InMnLa₃S₇ (P6₃, No. 173) (300 K) was studied in r2SCAN, where its κL,a equals 1.1 W/m·K, its κL along b equals 1.1 W/m·K and its κph ∥ c equals 1.8 W/m·K. Within r2SCAN+rVV10, Ba2CaAl2As4 (C2/m) (at 300 K) is found to have a κL,a of 2.0 W/m·K, a κL along b of 4.3 W/m·K and a κph ∥ c of 2.0 W/m·K. Within r2SCAN, Sc₂BaF₈ (C2/m, No. 12) (300 K) is found to have a κL of 3.2 W/m·K, a phonon thermal conductivity of the isotopically pure crystal of 3.2 W/m·K, a κL at 100 nm grain size of 2.7 W/m·K, a lattice thermal diffusivity (D_lat) of 1.1 mm²/s, a constant-volume volumetric heat capacity ρc_v of 2.87 MJ/(m³ K) and an anharmonic phonon linewidth as a percentage of phonon frequency (weighted by heat capacity) of 4.1. Within r2SCAN, Cr₄InCoSe₈ (F4̄3m, No. 216) (300 K) (remark: metallic, and in good metals electrons carry most of the heat; the lattice part leaves out scattering by electrons, so may be too high) is found to have a κL of 2.1 W/m·K, a phonon thermal conductivity of the isotopically pure crystal of 2.1 W/m·K, a κL at 100 nm grain size of 1.5 W/m·K, a lattice thermal diffusivity (D_lat) of 1.2 mm²/s, a constant-volume volumetric heat capacity ρc_v of 1.80 MJ/(m³ K) and an anharmonic phonon linewidth as a percentage of phonon frequency (weighted by heat capacity) of 1.7. Within r2SCAN, Ba5Au2O8 (I4/mmm) (at 300 K) is found to have a κL of 2.4 W/m·K, a phonon thermal conductivity of the isotopically pure crystal of 2.4 W/m·K, a κL at 100 nm grain size of 1.9 W/m·K, a lattice thermal diffusivity (D_lat) of 1.2 mm²/s, a constant-volume volumetric heat capacity ρc_v of 2.05 MJ/(m³ K) and an anharmonic phonon linewidth as a percentage of phonon frequency (weighted by heat capacity) of 3.3. Within r2SCAN+rVV10, HgPb₂O₂I₂ (C2/m, No. 12) (300 K) is found to have a κL of 1.4 W/m·K, a phonon thermal conductivity of the isotopically pure crystal of 1.4 W/m·K, a κL at 100 nm grain size of 1.1 W/m·K, a lattice thermal diffusivity (D_lat) of 0.91 mm²/s, a constant-volume volumetric heat capacity ρc_v of 1.50 MJ/(m³ K) and an anharmonic phonon linewidth as a percentage of phonon frequency (weighted by heat capacity) of 3.2. SnCrBiO₆ (P4₂nm, No. 102) (600 K) was studied in r2SCAN+U, where its κL equals 8.9 W/m·K, its phonon thermal conductivity of the isotopically pure crystal equals 9.0 W/m·K, its κL at 100 nm grain size equals 5.8 W/m·K, its lattice thermal diffusivity (D_lat) equals 2.8 mm²/s, its constant-volume volumetric heat capacity ρc_v equals 3.21 MJ/(m³ K) and its anharmonic phonon linewidth as a percentage of phonon frequency (weighted by heat capacity) equals 2.0. Within r2SCAN+rVV10, Y₂CBr₂ (R3̄m, No. 166) (600 K) is found to have a κL of 3.3 W/m·K, a phonon thermal conductivity of the isotopically pure crystal of 3.3 W/m·K, a κL at 100 nm grain size of 2.6 W/m·K, a lattice thermal diffusivity (D_lat) of 1.9 mm²/s, a constant-volume volumetric heat capacity ρc_v of 1.71 MJ/(m³ K) and an anharmonic phonon linewidth as a percentage of phonon frequency (weighted by heat capacity) of 4.0. Within r2SCAN+rVV10, BaIn2P2 (P21/m) (at 300 K) is found to have a κL,a of 2.7 W/m·K, a κL along b of 4.8 W/m·K and a κph ∥ c of 1.8 W/m·K. Cd₂OS (Cm, No. 8) (300 K) was studied in r2SCAN, where its κL equals 4.1 W/m·K, its phonon thermal conductivity of the isotopically pure crystal equals 4.2 W/m·K, its κL at 100 nm grain size equals 2.9 W/m·K, its lattice thermal diffusivity (D_lat) equals 2.2 mm²/s, its constant-volume volumetric heat capacity ρc_v equals 1.84 MJ/(m³ K) and its anharmonic phonon linewidth as a percentage of phonon frequency (weighted by heat capacity) equals 1.6. Bi₂Ni₂TiMg (I4̄2d, No. 122) (300 K) was studied in r2SCAN, where its κL,a equals 7.0 W/m·K, its κL along b equals 7.0 W/m·K and its κph ∥ c equals 6.6 W/m·K. Pt₄BaAs₆ (C2/c, No. 15) (300 K) was studied in r2SCAN, where its κL equals 9.1 W/m·K, its phonon thermal conductivity of the isotopically pure crystal equals 9.1 W/m·K, its κL at 100 nm grain size equals 4.6 W/m·K, its lattice thermal diffusivity (D_lat) equals 4.7 mm²/s, its constant-volume volumetric heat capacity ρc_v equals 1.94 MJ/(m³ K) and its anharmonic phonon linewidth as a percentage of phonon frequency (weighted by heat capacity) equals 0.45. LaAlSe2 (Pm) (at 300 K) was studied in r2SCAN, where its κL,a equals 5.0 W/m·K, its κL along b equals 6.9 W/m·K and its κph ∥ c equals 5.7 W/m·K. CdCs₂Te₂ (Ibam, No. 72) (300 K) was studied in r2SCAN+rVV10, where its κL equals 0.63 W/m·K, its phonon thermal conductivity of the isotopically pure crystal equals 0.63 W/m·K, its κL at 100 nm grain size equals 0.53 W/m·K, its lattice thermal diffusivity (D_lat) equals 0.69 mm²/s, its constant-volume volumetric heat capacity ρc_v equals 0.91 MJ/(m³ K) and its anharmonic phonon linewidth as a percentage of phonon frequency (weighted by heat capacity) equals 3.6. Within r2SCAN, Sr₃SiP₄ (Pnma, No. 62) (300 K) is found to have a κL,a of 1.9 W/m·K, a κL along b of 2.2 W/m·K and a κph ∥ c of 1.4 W/m·K. Within r2SCAN+rVV10, Sc3AsTe3 (P21/m) (at 300 K) is found to have a κL,a of 3.5 W/m·K, a κL along b of 6.4 W/m·K and a κph ∥ c of 3.5 W/m·K. Within r2SCAN, Y3NS3 (Pnma) (at 300 K) is found to have a κL of 3.3 W/m·K, a phonon thermal conductivity of the isotopically pure crystal of 3.3 W/m·K, a κL at 100 nm grain size of 2.4 W/m·K, a lattice thermal diffusivity (D_lat) of 1.9 mm²/s, a constant-volume volumetric heat capacity ρc_v of 1.74 MJ/(m³ K) and an anharmonic phonon linewidth as a percentage of phonon frequency (weighted by heat capacity) of 1.5. Within r2SCAN+U, Ta₂MnO₆ (P4₂/mnm, No. 136) (600 K) is found to have a κL,a of 3.5 W/m·K, a κL along b of 3.5 W/m·K and a κph ∥ c of 3.3 W/m·K. SrLa2Te4 (I-42d) (at 600 K) was studied in r2SCAN+rVV10, where its κL equals 0.73 W/m·K, its phonon thermal conductivity of the isotopically pure crystal equals 0.74 W/m·K, its κL at 100 nm grain size equals 0.67 W/m·K, its lattice thermal diffusivity (D_lat) equals 0.59 mm²/s, its constant-volume volumetric heat capacity ρc_v equals 1.25 MJ/(m³ K) and its anharmonic phonon linewidth as a percentage of phonon frequency (weighted by heat capacity) equals 3.5. ScSbSe₃ (P2₁/m, No. 11) (300 K) was studied in r2SCAN+rVV10, where its κL,a equals 4.5 W/m·K, its κL along b equals 6.3 W/m·K and its κph ∥ c equals 1.1 W/m·K. Within r2SCAN+rVV10, SnHPO₃ (Cc, No. 9) (300 K) is found to have a κL of 1.7 W/m·K, a phonon thermal conductivity of the isotopically pure crystal of 1.7 W/m·K, a κL at 100 nm grain size of 1.3 W/m·K, a lattice thermal diffusivity (D_lat) of 0.94 mm²/s, a constant-volume volumetric heat capacity ρc_v of 1.84 MJ/(m³ K) and an anharmonic phonon linewidth as a percentage of phonon frequency (weighted by heat capacity) of 3.5. Within r2SCAN, ordered CuIn₀.₅Ga₀.₅S₂ (I4̄2m, No. 121) (600 K) is found to have a κL of 3.5 W/m·K, a phonon thermal conductivity of the isotopically pure crystal of 3.5 W/m·K, a κL at 100 nm grain size of 2.0 W/m·K, a lattice thermal diffusivity (D_lat) of 1.7 mm²/s, a constant-volume volumetric heat capacity ρc_v of 2.04 MJ/(m³ K) and an anharmonic phonon linewidth as a percentage of phonon frequency (weighted by heat capacity) of 5.3. Within r2SCAN+U, MoCrGa₂O₆ (C2/c, No. 15) (300 K) is found to have a κL,a of 20 W/m·K, a κL along b of 25 W/m·K and a κph ∥ c of 32 W/m·K. Within r2SCAN+rVV10, SbAsP2 (Cm) (at 600 K) is found to have a κL,a of 1.3 W/m·K, a κL along b of 10 W/m·K and a κph ∥ c of 2.4 W/m·K.